CaAu₅Al (space group #119) was studied in DFT-r2SCAN, where its Vzz at the Ca nucleus equals 0.11 ×10²¹ V/m², its EFG asymmetry (Ca) equals 0.00, its modulus of the calcium nuclear quadrupole coupling e²Qq/h equals 0.111 MHz, its highest zero-field quadrupole resonance frequency of the Ca nuclei equals 0.024 MHz, its Vzz at the Al nucleus equals -1.24 ×10²¹ V/m² and its EFG asymmetry (Al) equals 0.00.
dolomite CaMg(CO3)2 (space group R-3) (on the r2SCAN+rVV10 structure) was studied in DFT-r2SCAN (remark: of the electrons alone, at long wavelengths), where its refractive index equals 1.63 and its n_max − n_min equals 0.173. Measurements on CaMg(CO3)2 (R-3) find a refractive index of 1.64 (dolomite, orientation-averaged, visible, relative to air) and a size of the birefringence of 0.179 (dolomite, at 589 nm, uniaxial negative).
Sr₁₀Bi₄O₃ (space group #139) was studied in r2SCAN+rVV10 (remark: metallic, and in good metals electrons carry most of the heat), where its Pugh's ductility index (B/G) equals 1.82, its longitudinal wave speed cL equals 3.41 km s⁻¹, its transverse sound velocity equals 1.92 km s⁻¹, its vm equals 2.14 km s⁻¹, its θD equals 207 K and its minimum lattice thermal conductivity κ_min equals 0.43 W/mK.
Within r2SCAN+rVV10, C12H12FN5O3 (space group P-1) is found to have an enthalpy of formation of -0.33 eV/atom.
Within DFT-r2SCAN, AgCuHgSnS₄ (space group #82) is found to have a 1D u_rms(Ag) at 0 K of 0.056 Å, a 1D u_rms(Cu) at 0 K of 0.055 Å, a 1D u_rms(Hg) at 0 K of 0.046 Å, a 1D u_rms(Sn) at 0 K of 0.040 Å and a 1D u_rms(S) at 0 K of 0.053 Å.
Within r2SCAN+rVV10 with HSE06 band edges, the stannite Cu₂CdGeTe₄ (001)/cubic MnO (100) interface is found to have a valence band discontinuity ΔEv (positive if higher in Cu₂CdGeTe₄) of 0.950 eV and a conduction band discontinuity ΔEc (positive if higher in Cu₂CdGeTe₄) of -1.53 eV.
Within r2SCAN+rVV10, a V_Mo⁰ center in Mo₂Se₃S (space group #156) (Wyckoff position 1b at (1/3, 2/3, 0.49), in the Mo-rich limit) is found to have a defect formation energy of 6.12 eV.
Within DFT-r2SCAN, Mg2ZrGa (space group P4/mmm) is found to have an interband ε2 at 3 eV of 13 and an interband ε2 at 5 eV of 9.6.
Within DFT-r2SCAN, Ba₂AlH₇ (space group #15) is found to have a high-frequency dielectric constant of 4.00, a vibrational part of the static dielectric constant of 6.97, a refractive index of 2.00, a n_max − n_min of 0.051, a reflectivity below the band gap of 0.111 and a clamped-ion polarisability of 16.8 Å³ per formula unit.
LaSe₂ (space group #14) was studied in r2SCAN+rVV10, where its lanthanum 5d occupation number per atom equals 1.8, its lanthanum 4f occupation number per atom equals 0.2, its VBM-referenced center of mass of the occupied La 4f partial DOS equals -1.93 eV, its selenium 4p occupation number per atom equals 4.4 and its VBM-referenced center of mass of the occupied Se 4p partial DOS equals -2.76 eV.
FeV₂Se₄ (space group #8) (at a temperature of 600 K) was studied in DFT-r2SCAN, where its frequency ω at which the normalized cumulative κL reaches 50% equals 52 cm^-1 and its frequency ω at which the normalized cumulative κL reaches 90% equals 132 cm^-1.
Within DFT-r2SCAN, Pa₂AmO₇ (space group #166) is found to have a shortest Pa–O distance of 2.09 Å and a shortest Am–O distance of 2.25 Å.
CsCa(CO₃)F (space group #189) was studied in DFT-r2SCAN (remark: signs depend on the cell's orientation), where its Pockels coefficient r11 equals -1.78 pm/V.
Within DFT-r2SCAN, PdCu₂ (space group #12) is found to have an avg. Bader charge (Pd) of -0.34 e and an avg. Bader charge (Cu) of 0.17 e.
Rb₂KMn₃Br₉ (space group #166) was studied in r2SCAN+U+rVV10, where its me* equals 1.40 m₀.
Ti₃O₃N₂ (space group #63) was studied in DFT-HSE06, where its cell volume per atom equals 11.3 Å³ per atom.
Within r2SCAN+rVV10, beta-HgS (space group F-43m) is found to have a solar absorptance at zero transmittance of 73 %, a visible light transmission (VLT) through a 10 nm film of 60 % and an average interband contribution to Im(ε) in the 800–2500 nm range of 3.4.
A Ni_Mg center in AgMg₂InSe₄ (space group #8) (Wyckoff position 2a at (0.23, 0, 0.58), chemical potentials most favourable to the defect) was studied in r2SCAN+rVV10 with HSE06 band edges (remark: further charges may be stable), where its formation energy with the Fermi level at midgap equals 0.61 eV.
Ru₃Sn₇ (space group #229) was studied in DFT-r2SCAN, where its vib. free energy (50 K) equals 25 meV/atom, its vib. free energy (100 K) equals 20 meV/atom, its vib. free energy (200 K) equals -3 meV/atom, its vib. free energy (298 K) equals -37 meV/atom, its vib. free energy (600 K) equals -185 meV/atom and its vib. free energy (1000 K) equals -441 meV/atom.
A neutral Cu interstitial in HfCu2Al (space group P63/mmc) (32-atom cell, from the pure elements) was studied in DFT-HSE06 (remark: doubtful: it includes the strain energy of another functional's geometry), where its defect formation energy equals 0.38 eV.
Y6As2Te3Se (space group C2/m) was studied in r2SCAN+rVV10, where its ρλ product along the least favorable axis equals 39.2 ×10⁻¹⁶ Ω m².
The (301) surface of BiRuO4 (space group C2/c) (ending in BiRuO4 over BiRuO4, from the bulk band edges) was studied in DFT-r2SCAN, where its surface IP equals 6.04 eV.
KSc₅Se₈ (space group #12) was studied in r2SCAN+rVV10, where its b-axis hole mass mh,b equals 0.33 m₀, its mh* normal to the bc plane equals 0.54 m₀ and its mh* (∥ c) equals 2.0 m₀.
Within DFT-r2SCAN, HfNi₂Zn₃ (space group #191) is found to have an enthalpy of formation of -0.32 eV/atom.